{"compound": "Au₃Ag₇Zn", "space_group": "P3", "system": "Li at the Au position (Li_Au), 1 in 9", "method": "r2SCAN", "substitution energy E_sub [eV]": -0.51}